Calculated properties

Formula & Space group & Case & Theory & Remark & Result \\
\hline
triclinic Nb$_2$MoO$_8$ & P1 & Mo self-interstitial & HSE06 & - & E(6+/5+) - E$_{VBM}$ 1.54 eV; E$_{CBM}$ - E(6+/5+) 1.75 eV; E(5+/4+) - E$_{VBM}$ 1.93 eV; E$_{CBM}$ - E(5+/4+) 1.37 eV; E(4+/2+) - E$_{VBM}$ 2.81 eV; E$_{CBM}$ - E(4+/2+) 0.49 eV \\
orthorhombic Ca$_2$CoRh$_2$Ir$_2$B$_4$ & Fmmm & - & r2SCAN & - & density of states at the Fermi energy 0.34 per eV per atom \\
orthorhombic LuPt$_2$Si & Pnma & - & r2SCAN & metallic, and in good metals electrons carry most of the heat & bulk/shear modulus ratio 2.61; v$_l$ 4.19 km/s; transverse sound velocity 2.11 km/s; mean sound speed 2.37 km/s; Debye temperature 275 K; minimum lattice thermal conductivity κ$_{min}$ 0.71 W m-1 K-1 \\
monoclinic C$_{10}$H$_{12}$F$_6$O$_6$ & P2$_1$ & - & r2SCAN+rVV10 & - & distance between the nearest hydrogen and oxygen atoms 0.97 angstrom; distance between the nearest carbon and hydrogen atoms 1.09 angstrom; distance between the nearest carbon and oxygen atoms 1.21 angstrom; distance between the nearest carbon and fluorine atoms 1.34 angstrom \\
rhombohedral KHoS$_2$(10$\bar{1}$4)/orthorhombic SnS(100) heterostructure & - & - & r2SCAN+rVV10 with HSE06 band edges & 4f levels left out & valence band offset E$_v$(KHoS$_2$) − E$_v$(SnS) -1.36 eV \\
monoclinic Y$_5$Ru$_2$ & C2/c & - & r2SCAN & - & root-mean-square Fermi velocity 0.21 ×10⁶ m/s; electron–phonon coupling-weighted log-average phonon energy ħω_log 11 meV; Allen–Dynes root-mean-square phonon frequency ω$_2$ 13 meV; λ⟨ω²⟩ 80 meV²; energy below which phonons contribute 50% of the EPC constant λ 11 meV; highest phonon energy ħω_max 24 meV \\
hexagonal K$_3$GdTe$_2$O$_9$ & P6$_3$/mmc & - & r2SCAN & - & distance between the nearest tellurium and oxygen atoms 1.87 angstrom; distance between the nearest gadolinium and oxygen atoms 2.27 angstrom; distance between the nearest potassium and oxygen atoms 2.90 angstrom \\
orthorhombic ZnF$_2$·4H$_2$O & Pca2$_1$ & - & r2SCAN+rVV10 & - & energy separation ΔE to the next valence band 0.00 eV \\
Pb2SnO4 & P42/mbc & (110) surface & r2SCAN & - & E$_{surf}$ 0.35 J m⁻² \\
orthorhombic ordered Ba$_{0.5}$Ca$_{0.5}$TiO$_3$ & Amm2 & - & G0W0@r2SCAN & - & computed E$_g$^QP (G₀W₀) 4.08 eV \\
monoclinic La$_3$RuSn & P2$_1$/m & (010) slab, 3.6 Å thick layer & vdW-DF-C09 & doubtful: it includes the strain energy of another functional's geometry & E$_{surf}$ 1.33 J m⁻² \\
orthorhombic Zr$_2$ZnGa$_3$ & Fmmm & - & r2SCAN & - & Zr 4d PDOS at E$_F$ (states/eV/Zr atom) 0.61; Zn 3d PDOS at E$_F$ (states/eV/Zn atom) 0.012; Ga 4s PDOS at E$_F$ (states/eV/Ga atom) 0.010; Ga 4p PDOS at E$_F$ (states/eV/Ga atom) 0.10 \\